Computed values

[r²SCAN+D4] monoclinic H5O2Cl3 (P2/m, No. 10): unit cell volume = 147.9 Å³, number of atoms in the cell = 10
[vdW-DF2] monoclinic GaSc4SeS2 (P2/m, No. 10): unit cell volume (8 atoms) = 165.6 Å³, volume per atom = 20.70 Å³
[LDA] tetragonal PtS (P4_2/m, No. 84): volume of the unit cell = 264.8 Å³, number of formula units Z = 8
[r²SCAN] YBeB2 (P63/mmc): volume of the conventional unit cell (Z = 4) = 193.8 Å³, volume per atom = 12.11 Å³
[PBEsol] tetragonal Hg2ZrHf (P4mm, No. 99): unit cell volume = 83.33 Å³, number of atoms in the cell = 4
[r²SCAN] orthorhombic Ag2Mg2SrBa (Fmm2, No. 42): conventional cell volume = 721.5 Å³, number of formula units Z = 4
[PBEsol] orthorhombic Ga3As2Sb (Imm2, No. 44): unit-cell volume (Z = 2) = 294.3 Å³
[r²SCAN] Bi2SO6 (Cmce): volume of the unit cell (36 atoms) = 425.7 Å³
[PBEsol] hexagonal AuCu7 (P-6m2, No. 187): unit cell volume (Z = 1) = 97.37 Å³
[mBEEF] ScZrRh2 (Fm-3m): volume of the conventional unit cell = 273.8 Å³, number of formula units Z = 4, volume per atom = 17.11 Å³
[r²SCAN] Al4P3As (R3m): unit cell volume (hexagonal axes) = 505.3 Å³, number of formula units Z = 3
[r²SCAN+rVV10] tetragonal Zn3Ba2As2O2 (I4/mmm, No. 139): volume of the unit cell (Z = 2) = 340.2 Å³
[PBE] hexagonal-diamond Ge: conventional cell volume = 96.18 Å³, number of atoms in the cell = 4, volume per atom = 24.05 Å³
[vdW-DF2] tetragonal Cd2ZnCaO4 (P-42m, No. 111): volume of the unit cell = 134.4 Å³, number of formula units Z = 1
[PBE] alpha-ThC2: unit-cell volume (Z = 4) = 187.4 Å³
[PET-OMat-S (machine-learned potential)] monoclinic NbTa2Te4 (Pm, No. 6): unit-cell volume (Z = 2) = 370.4 Å³
[r²SCAN] ZnGaSnBi3 (Imm2): unit cell volume (Z = 2) = 407.2 Å³
[r²SCAN] Ta4FeB (P4/mcc): unit cell volume = 176.5 Å³, number of atoms in the cell = 12, volume per atom = 14.71 Å³
[vdW-DF3-opt2] trigonal In5AlP6 (P-31m, No. 162): volume of the unit cell (12 atoms) = 245.4 Å³, volume per atom = 20.45 Å³
[r²SCAN] monoclinic NbLi3O4 (C2/m, No. 12): unit-cell volume (16 atoms) = 148.6 Å³
[GFN1-xTB (tight binding)] trigonal PbGe2Si3C6 (P31m, No. 157): conventional cell volume (Z = 1) = 148.8 Å³
[PET-OMat-S+D3(BJ) (machine-learned potential)] PbFCl-type NdSeF: conventional cell volume = 115.3 Å³, number of atoms in the cell = 6
[SCAN+rVV10] orthorhombic CaSr3Se4 (Cmmm, No. 65): unit cell volume = 470.1 Å³, number of formula units Z = 2
[PBEsol] orthorhombic CoNaF4 (Cmmm, No. 65): unit cell volume (12 atoms) = 153.6 Å³